crystal & symmetry & method & result \\
\hline
Zn2P2S6 & C2/m & r2SCAN+rVV10 & energy of exfoliation 16.6 meV/Å²; E_exf 51 meV atom⁻¹; monolayer IP 6.34 eV; electron affinity EEA of the free-standing monolayer 3.63 eV \\
orthorhombic AuSiTe & Pnma, orthorhombic & r2SCAN+rVV10 & dNN(Au–Si) 2.40 Å; dNN(Si–Te) 2.52 Å \\